Q: What does DFT-PBEsol give for Mg3W7N12 (magnesium tungsten nitride) (P-31m)?
A: The volume of the conventional unit cell is 222.0 Å³ and the number of atoms in the cell is 22.

Task: estimate the SG4 result for Mg2TiCd (P4/mmm).
Answer: volume of the conventional unit cell 77.19 Å³ and number of formula units Z 1

Task: estimate the PBEsol+D3 result for alpha-lithium aluminum oxide.
Answer: volume of the conventional unit cell (hexagonal axes, 12 atoms) 95.21 Å³ and volume per atom 7.934 Å³

Task: estimate the optB86b-vdW result for open-framework silicon (Si24).
Answer: volume of the conventional unit cell 523.4 Å³ and number of atoms in the cell 24

Q: What does DFT-PBEsol give for intermetallic Sr2MgGa3 (Cm)?
A: The volume of the conventional unit cell is 294.3 Å³ and the number of formula units Z is 2.

Q: What does optB88-vdW give for cubic SrF2 (Fm-3m)?
A: The volume of the conventional unit cell (12 atoms) is 197.6 Å³ and the volume per atom is 16.47 Å³.

Q: What does PET-MAD-S 1.6 (machine-learned potential) give for Ti4C2SbP (P-6m2)?
A: The volume of the conventional unit cell is 109.6 Å³ and the number of formula units Z is 1.

Q: What does DFT-r2SCAN give for RhNiAl2 (P4/mmm)?
A: The volume of the conventional unit cell is 50.07 Å³ and the number of atoms in the cell is 4.